First-principles data

- La3Ni4Ga4 intermetallic in I-43m: r2SCAN elastic constant (C11) 150 GPa, elastic constant (C12) 69.3 GPa, elastic constant (C44) 38.8 GPa
- Pd4Pt2Bi intermetallic in C2/m: r2SCAN elastic constant (C11) 261 GPa, elastic constant (C12) 160 GPa, elastic constant (C13) 141 GPa, elastic constant (C22) 206 GPa, elastic constant (C23) 166 GPa, elastic constant (C33) 197 GPa
- Hf3O3N2 in Cm: r2SCAN elastic constant (C44) 117 GPa, elastic constant (C55) 90.7 GPa, elastic constant (C66) 38.5 GPa, elastic constant (C15) 6.3 GPa, elastic constant (C25) 2.4 GPa, elastic constant (C35) 0.4 GPa
- Zn3InAlO6 in R3m: r2SCAN elastic constant (C11) 248 GPa, elastic constant (C12) 137 GPa, elastic constant (C13) 122 GPa, elastic constant (C33) 287 GPa, elastic constant (C44) 49.0 GPa, elastic constant (C14) -4.4 GPa
- Nb6VNi intermetallic in I4/mmm: r2SCAN elastic constant (C11) 229 GPa, elastic constant (C12) 137 GPa, elastic constant (C13) 143 GPa, elastic constant (C33) 256 GPa, elastic constant (C44) 37.7 GPa, elastic constant (C66) 50.3 GPa
- ScFe4Ga4Al4 intermetallic in I4/mmm: r2SCAN elastic constant (C11) 249 GPa, elastic constant (C12) 46.2 GPa, elastic constant (C13) 38.5 GPa, elastic constant (C33) 214 GPa, elastic constant (C44) 68.9 GPa, elastic constant (C66) 69.6 GPa
- ZnN4H8Cl2 in C2/m: r²SCAN+rVV10 elastic constant (C44) 15.2 GPa, elastic constant (C55) 17.0 GPa, elastic constant (C66) 17.7 GPa, elastic constant (C15) -4.5 GPa, elastic constant (C25) 2.9 GPa, elastic constant (C35) -14.7 GPa
- Pt6SbSiSr2 in C2/m: r2SCAN elastic constant (C44) 51.1 GPa, elastic constant (C55) 31.2 GPa, elastic constant (C66) 41.5 GPa, elastic constant (C15) -4.9 GPa, elastic constant (C25) -22.2 GPa, elastic constant (C35) -10.2 GPa